DFT results

At the r2SCAN level, Sr2Zn5Ga3 in P-4m2 shows a V$_{zz}$ at the Sr nucleus of 2.22 ×10²¹ V/m², an EFG asymmetry parameter η at the Sr site of 0.48, an abs(C$_{Q}$) for Sr of 16.3 MHz and a highest Sr NQR frequency of 2.67 MHz.
According to r2SCAN+rVV10, CaCl$_{2}$(010) (Pnnm)/BaMg$_{2}$Bi$_{2}$(0001) (P-3m1) has a work of separation of 0.481 J/m2, a shortest nearest-neighbor distance across the interface of 2.42 Å and an interface dipole potential of 0.655 eV.